With r²SCAN with HSE06 band edges, we obtain for a vacant titanium site (VTi) in Sr2TiO(PO4)2 in Cc (in the growth that favours it most) a defect formation energy at the valence band maximum (q = +2) of 2.96 eV, a defect formation energy at the valence band maximum (q = +1) of 3.64 eV, a defect formation energy at the valence band maximum (q = -1) of 7.96 eV, a defect formation energy at the valence band maximum (q = -3) of 12.81 eV and a defect formation energy at the valence band maximum (q = -4) of 14.62 eV.

Calculations on Sc6Se5 in C2/m with r2SCAN yield an electrical resistivity of a square nanowire 8 nm wide at 300 K (r2SCAN, with any SOC correction) of 142.2 μΩ cm, an electron transport relaxation time τtr at 300 K (Drude model, r2SCAN, incl. any SOC correction) of 8.2 fs, an electrical resistivity due to phonon scattering at 77 K in the Ziman approximation, using r2SCAN with any correction for spin-orbit interaction of 19.61 μΩ cm, an unscreened plasma frequency (r2SCAN, spin-orbit corrected where applicable) of 2.28 eV, a phonon-limited TCR at 300 K (r2SCAN, including any SOC correction) of 0.358 % per K and a ratio of worst-direction to best-direction resistivity in r2SCAN, after any SOC correction of 1.15.